Computed values

At the r2SCAN meta-GGA level, rubidium tellurate (C2/m) shows a cell volume (28 atoms) of 585.2 Å³.